formula, symmetry, system, theory, result
Ga4AlAs4Sb, "Imm2, orthorhombic", under uniaxial strain of -1.2% in the [001] direction, PBE0, calculated energy band gap 1.4 eV
Ta2MoN3, "P-6m2, hexagonal", -, PET-MAD-S 1.6 (machine-learned potential), lowest zone-center optical phonon frequency (negative if imaginary) 105.6 cm^-1